GeSi2C3 (space group P3m1, no. 156) | PET-OMat-S (machine-learned potential) | cell volume (6 atoms): 66.18 Å³ | volume per atom: 11.03 Å³
Cd2La (space group Fd-3m, no. 227) | AM05 | unit-cell volume (24 atoms): 602.8 Å³ | volume per atom: 25.12 Å³
Ga5P2AsBi2 (space group C2) | optPBE-vdW | volume of the conventional unit cell (Z = 2): 522.7 Å³
Y2Hf3TiRh6 (space group I4mm) | PBEsol | cell volume: 416.7 Å³ | number of atoms in the cell: 24
Ta (space group Im-3m, no. 229) | r2SCAN | unit cell volume: 36.10 Å³ | number of atoms in the cell: 2
Ce2PICl (space group P3m1, no. 156) | r²SCAN+rVV10 | volume of the conventional unit cell: 154.6 Å³ | number of formula units Z: 1
cubic VSrO3 | r2SCAN | unit cell volume: 56.12 Å³ | number of formula units Z: 1
NbVO4 (space group C2/c, no. 15) | SevenNet-0 (machine-learned potential) | unit cell volume (24 atoms): 268.6 Å³
PbInPtNa (space group F-43m, no. 216) | PET-OMat-S (machine-learned potential) | volume of the unit cell: 342.2 Å³ | number of atoms in the cell: 16
PbZnNaSb (space group F-43m, no. 216) | MACE-MPA-0 (machine-learned potential) | unit cell volume: 434.1 Å³ | number of atoms in the cell: 16
Ir2RuSi2 (space group P-3m1, no. 164) | r2SCAN | unit cell volume (5 atoms): 69.92 Å³
InLiCs2Cl6 (space group Fm-3m, no. 225) | r2SCAN | unit cell volume: 1101 Å³ | number of atoms in the cell: 40 | volume per atom: 27.54 Å³